Sc6NiSb2 (P-62m) | r²SCAN (remark: metallic, and in good metals electrons carry most of the heat) | Pugh's ductility index (B/G) 1.68 | P-wave velocity V_P 5.42 km s⁻¹ | v_t 3.12 km s⁻¹ | mean sound velocity v_m 3.47 km s⁻¹ | θ_D 369 K | amorphous limit of the lattice thermal conductivity 0.83 W m⁻¹ K⁻¹
Al3 Cu2 Rh1 (P-3m1) | r²SCAN | average volume per atom 13.0 Å³/atom
Al2 As2 In1 N1 (P3m1), (11-20) facet, thickness t = 3.9 Å | HSE | calculated smallest direct gap 2.401 eV
LiAg2TaSe4 (P-42m) | r²SCAN | cell length a 6.144 Å | unit-cell parameter c 6.370 Å | calculated density 4.968 g/cc | average nearest-neighbor distance ⟨d_NN⟩ 2.510 Å
Li1 O6 Sc2 Ta1 (R3), (0001)-plane biaxial strain: +2.25%, cell clamped out of plane | G0W0+BSE | lowest direct exciton binding energy 1.140 eV | energy of the lowest optically active exciton 5.138 eV | refractive index n at 589 nm with electron-hole interaction 2.111
Zr2Pd2Al (P4/mbm) | r²SCAN | mean atoms-in-molecules (AIM) basin volume for Zr 14.3 Å3 | mean atoms-in-molecules (AIM) basin volume for Pd 23.1 Å3 | mean atoms-in-molecules (AIM) basin volume for Al 18.1 Å3
N2 Se2 Sn1 (C2/m) | r2SCAN+rVV10 | effective mass of electrons in the layer plane 0.33 mₑ | conduction-band density-of-states effective mass 1.5 mₑ | 300 K effective density of conduction-band states N_C 4.8e+19 cm⁻³ | energy offset of the second conduction band from the first 2.53 eV | hole effective mass m_h* 0.64 mₑ | effective mass of holes within the layers 0.43 mₑ
Cr1 O8 W2 Y1 (P2/c) | r2SCAN+U | rms displacement u_rms of W along [100] at T = 298 K 0.053 Å | b-axis RMS displacement of W at 298 K 0.057 Å | 298 K rms displacement ⟨u_c²⟩^(1/2) of tungsten atoms 0.056 Å | rms displacement u_rms of O along [100] at T = 298 K 0.076 Å | b-axis RMS displacement of O at 298 K 0.079 Å | 298 K rms displacement ⟨u_c²⟩^(1/2) of oxygen atoms 0.080 Å
Cl3 Cs1 I1 (I4/mmm) | r2SCAN shifted to the HSE06 gap with spin–orbit coupling | static refractive index n(0) 2.27 | electronic dielectric constant 5.16 | refractive index at 589 nm 3.29 | Δn (long-wavelength limit) 0.405 | refractive-index anisotropy at 589 nm 1.568 | lowest photon energy with direct absorption coefficient α_dir ≥ 1 μm⁻¹ 2.02 eV
LaMo6Se4S4 (P1), (101) surface, ending in S over Se and Mo | r²SCAN | E_vac − E_F 5.13 eV
Ba2 Cu1 Ga1 Zn6 (R-3m) | r²SCAN | interband part of Im ε(ω) at a photon energy of 3 eV 11 | interband part of Im ε(ω) at a photon energy of 5 eV 4.4
Au1 F1 Ra1 Se1 (P4/nmm), -1.5% isotropic strain within the (110) plane | PET-MAD-S 1.6 (machine-learned potential) | average volume per atom 24.1 Å³/atom
amorphous (SiO2)0.667(K2O)0.167(P2O5)0.167 | r2SCAN+rVV10 (remark: a learned potential made the glass) | harmonic specific heat at 100 K 0.319 kJ/(kg K) | harmonic specific heat at 150 K 0.452 kJ/(kg K) | harmonic specific heat at 200 K 0.562 kJ/(kg K) | harmonic specific heat at 250 K 0.652 kJ/(kg K) | harmonic specific heat at 300 K 0.728 kJ/(kg K) | harmonic specific heat at 400 K 0.844 kJ/(kg K)
Au1 Hf1 Zn2 (P4/mmm) | r²SCAN | reflectance at 450 nm 42 % | reflectance at 550 nm 51 % | reflectance at 633 nm 60 % | reflectance at 650 nm 62 %
Ca4 Sn1 Tl3 (P4/mmm), partner: GaN(10-10) | GGA-PBEsol | PBEsol work of adhesion W_ad with GaN(10−10) 1.78 J/m2 | ratio of work of adhesion to work of cohesion for the interface with GaN(10−10) (DFT-PBEsol) 1.38 | interface energy with GaN(10−10) (PBEsol) 0.64 J/m2
NaOH·H2O (Pbca) | r2SCAN+rVV10 | shear modulus 14.3 GPa | Young's modulus 37.1 GPa | lateral contraction ratio ν 0.29 | calculated density 1.89 g/cc | B 28.3 GPa | universal elastic anisotropy index 1.6; vs lab value: density = 1710 kg/m³
Bi2 Pd6 Si1 (Immm) | r²SCAN | free-carrier plasma energy without interband screening 4.71 eV | unscreened plasma energy (minimum over polarisation directions) 3.68 eV | localized surface plasmon resonance quality factor −ε_1/ε_2 at 633 nm 0.50 | solar absorptance α_s (opaque) 36 % | T_vis of a 10 nm film 28 % | spectral width of the hyperbolic regime 0.00 eV
Cl1 Rh1 Te1 (C2/m) | r2SCAN with spin–orbit coupling (remark: The undoped crystal's own electrons and holes change the coefficient by 10 μV/K or more up to 10¹⁸ per cm³ at 600 K and up to 10¹⁹ at 900 K, and the second set's often at heavier doping and lower temperature too. Those values, of which some even have their sign reversed, hang on the gap, and on giving electrons and holes the same relaxation time. r2SCAN usually makes a gap too narrow. HSE06 gives these bands a gap of 1.63 eV) | undoped Seebeck coefficient along the best-conducting direction at 600 K -181 μV/K | undoped Seebeck coefficient along the best-conducting direction at 900 K -172 μV/K | undoped Seebeck coefficient along the second-best conducting direction at 600 K -583 μV/K | undoped Seebeck coefficient along the second-best conducting direction at 900 K -385 μV/K | undoped Seebeck coefficient along the third-best conducting direction at 600 K -462 μV/K | undoped Seebeck coefficient along the third-best conducting direction at 900 K -292 μV/K
Ge1 Nb1 Rb1 S5 (P-1) | r2SCAN+rVV10 | V_zz at the Rb nucleus 2.22 ×10²¹ V/m² | asymmetry parameter of the electric field gradient at Rb 0.23 | magnitude of the Rb quadrupole coupling constant 7.15 MHz | Rb NQR frequency ν_NQR (highest line) 3.61 MHz | V_zz at the Ge nucleus 5.19 ×10²¹ V/m² | asymmetry parameter of the electric field gradient at Ge 0.73
Au4 Sb4 Sr3 (Immm) | r2SCAN+rVV10 | Sr 4d PDOS at E_F (states/eV/Sr atom) 0.19 | Au 5d PDOS at E_F (states/eV/Au atom) 0.079 | Sb 5s PDOS at E_F (states/eV/Sb atom) 0.037 | Sb 5p PDOS at E_F (states/eV/Sb atom) 0.37
two-layer Bi2Te3 slab | r2SCAN+rVV10 (remark: this method failed a lab check: work of separation) | W_sep 0.300 J/m2
Li2TaNbO4 (P-6m2), 1 + 1 superlattice | r²SCAN | formation energy from the elements -2.65 eV/atom
As1 Li1 (P21/c) | HSE06 with spin–orbit coupling | undoped Seebeck coefficient along the second-best conducting direction at 600 K 271 μV/K | undoped Seebeck coefficient along the second-best conducting direction at 900 K 255 μV/K | undoped Seebeck coefficient along the third-best conducting direction at 600 K -208 μV/K | undoped Seebeck coefficient along the third-best conducting direction at 900 K -155 μV/K
Ca2 O8 Sn3 (C2/m), at T = 600 K | r²SCAN | a-axis lattice thermal conductivity 3.9 W m⁻¹ K⁻¹ | κ_L along b 5.5 W m⁻¹ K⁻¹ | κ_lat (c axis) 6.0 W m⁻¹ K⁻¹